formula & symmetry & theory & remark & total magnetic moment per formula unit [μB] \\
\hline
Hf$_{2}$VSe$_{6}$ & C2/m, #12 & TASK & - & 1.17 \\
Ra$_{3}$WO$_{6}$ & Fm$\bar{3}$m, #225 & r2SCAN & - & 0.00 \\
MgAl$_{2}$TiO$_{6}$ & R3, #146 & r2SCAN & - & 0.00 \\
Cs2NaTbCl6 & Fm-3m & r2SCAN & 4f moments left out & 0.00 \\